Calculations on Th2S3-type Ti2O3 (space group Pnma) with DFT (PBE) yield a cell volume (20 atoms) of 184.2 Å³.
Calculations on orthorhombic MgZn2O3 (space group Immm) with DFT (PBEsol) yield a cell volume (Z = 2) of 126.1 Å³.
Calculations on orthorhombic Zr2VAlN2 (space group Imm2) with PET-OMat-S (machine-learned potential) yield a cell volume of 167.9 Å³ and a number of atoms in the cell of 12.
Calculations on alpha-V2O5 (space group Pmmn) with vdW-DF-C09 yield a cell volume (Z = 2) of 169.7 Å³ and a volume per atom of 12.12 Å³.
Calculations on tetragonal Sc2TaW5Re (space group I4mm) with r2SCAN meta-GGA yield a cell volume (Z = 2) of 316.3 Å³ and a volume per atom of 17.57 Å³.
Calculations on orthorhombic HfTiGe2O8 (space group C222) with DFT (PBEsol) yield a cell volume of 279.8 Å³ and a number of atoms in the cell of 24.
With DFT (PBEsol), we obtain for orthorhombic RhTe2 (space group Pnnm) a cell volume of 140.6 Å³ and a number of atoms in the cell of 6.
With r2SCAN meta-GGA, we obtain for monoclinic LiGaO2 (space group Cm) a cell volume of 935.4 Å³ and a number of formula units Z of 22.
With DFT (PBEsol), we obtain for monoclinic Cu2CdGeS2Se2 (space group C2) a cell volume (Z = 2) of 334.6 Å³ and a volume per atom of 20.91 Å³.
Calculations on hexagonal ordered Hg0.5Zn0.5S (space group P6_3mc) with r2SCAN meta-GGA yield a cell volume of 362.4 Å³ and a number of atoms in the cell of 16.
With r2SCAN+D3(BJ)-ATM, we obtain for cubic In2Sn (space group Fm-3m) a cell volume of 363.3 Å³ and a number of formula units Z of 4.
Calculations on rhombohedral Li4BaAs2 (space group R-3m) with DFT (PBEsol) yield a cell volume (hexagonal axes) of 422.9 Å³ and a number of atoms in the cell of 21.
With PET-OMat-S (machine-learned potential), we obtain for tetragonal GeSi11 (space group P-4m2) a cell volume (12 atoms) of 247.8 Å³.
With EAM (force field), we obtain for WPd2Ag (space group P4/mmm) a cell volume of 65.61 Å³ and a number of atoms in the cell of 4.
Calculations on trigonal Cu2GaAlO4 (space group P-3m1) with HSE06 hybrid DFT yield a cell volume (8 atoms) of 83.76 Å³.
With DFT (PBEsol), we obtain for rhombohedral ZnSnO3 (space group R3c) a cell volume (hexagonal axes) of 349.3 Å³, a number of formula units Z of 6 and a volume per atom of 11.64 Å³.
Calculations on kesterite Cu2ZnSnSe4 with r2SCAN meta-GGA yield a cell volume of 369.7 Å³ and a number of atoms in the cell of 16.
With DFT (PBE), we obtain for rhombohedral LuFeCrO4 (space group R3m) a cell volume (hexagonal axes) of 257.9 Å³ and a number of atoms in the cell of 21.
Calculations on ZrCo2In (space group Immm) with HISS (remark: doubtful) yield a cell volume of 133.5 Å³ and a number of atoms in the cell of 8.
With PET-OMAD-S (machine-learned potential), we obtain for monoclinic Au2SbSe (space group Cm) a cell volume of 171.1 Å³ and a number of formula units Z of 2.
Calculations on rhombohedral Nb3N (space group R-3c) with HISS yield a cell volume (hexagonal axes) of 350.2 Å³ and a number of atoms in the cell of 24.
Calculations on trigonal CdZnSe2 (space group P3m1) with PET-OMat-S (machine-learned potential) yield a cell volume of 106.9 Å³, a number of formula units Z of 1 and a volume per atom of 26.71 Å³.
Calculations on rhombohedral BiAgO2 (space group R-3m) with optB88-vdW yield a cell volume (hexagonal axes, Z = 3) of 232.0 Å³ and a volume per atom of 19.34 Å³.
Calculations on orthorhombic Nb6MoRh (space group Cmmm) with PET-MAD-S 1.6 (machine-learned potential) yield a cell volume of 274.2 Å³ and a number of atoms in the cell of 16.